Computed values

bcc In by PBEsol => unit cell volume 51.78 Å³, number of atoms in the cell 2
Sc3Fe (Cmcm, #63) by r2SCAN => cell volume V 332.8 Å³, number of atoms in the cell 16, volume per atom 20.80 Å³
In3AlSb4 (R3m, #160) by LDA => unit cell volume (hexagonal axes) 776.2 Å³, number of atoms in the cell 24
Sc4SbS3 (P63/mmc, #194) by r2SCAN => conventional cell volume (Z = 2) 309.8 Å³
SrMnV2O8 (P21/m, #11) by PBE+U => unit cell volume 345.4 Å³, number of formula units Z 2, volume per atom 14.39 Å³
Y2PtNi (P4/mmm, #123) by HSE06 => volume of the conventional unit cell 81.11 Å³, number of formula units Z 1, volume per atom 20.28 Å³
Sr4ThRh4Ge4H5F (I-4m2) by r2SCAN => cell volume V 676.4 Å³, number of atoms in the cell 38, volume per atom 17.80 Å³
BeZnHg4TeSe5 (Cm, #8) by SevenNet-0 (machine-learned potential) => unit cell volume (Z = 2) 667.7 Å³